Computed values

Crystal  Space group  Functional  Fröhlich polaron constant α of conduction electrons  Electron polaron binding energy E_p [meV]  m*_pol (electron) [mₑ]  α_h  Stabilisation energy of the hole polaron [meV]  Mean polar LO phonon energy [meV]
BaGaSbO5  C2/c  r2SCAN  1.80  100  0.48  5.46  329  54